Within PBEsol, rhombohedral TiMo in R3̄m, no. 166 is found to have a unit cell volume (hexagonal axes, Z = 3) of 94.34 Å³ and a volume per atom of 15.72 Å³.